DFT results

Sr2Au3Ga in Pmm2, no. 25, neutral Au on the Ga site, 24-atom cell, from the pure elements / rev-vdW-DF2 (remark: doubtful: it includes the strain energy of another functional's geometry) / defect formation energy -0.08 eV
Mg3La3Pt2Li in P-62m, no. 189 / r2SCAN meta-GGA / electronic density of states near the Fermi level (within about 0.2 eV) 0.699 states/eV per atom
Be2Sn2As3P in C2 / r2SCAN meta-GGA / bulk elastic modulus 71 GPa
Ca2ZrSi4O12 in P21/m, (100) surface, ending in Ca over 4 O, 4 Si, 2 O, O, O, 4 O and Ca2Zr2 / r2SCAN meta-GGA / outward displacement of the outermost Ca atoms relative to the slab centre 0.09 Å